First-principles data

Np(PO4)Cl [C2/m], 237Np Mössbauer spectrum by DFT (r2SCAN) → δ(Np) relative to NpAl2 -4 mm/s
RbMnNpS4 [P21/m], 237Np Mössbauer spectrum by r2SCAN+rVV10 → δ(Np) relative to NpAl2 7 mm/s